Simulation summary

ordered InSe0.75S0.25 (#6)
functional: r2SCAN+D3(BJ)
mean S–neighbor distance (3 nearest neighbors): 2.543 Å
mean Se–neighbor distance (3 nearest neighbors): 2.638 Å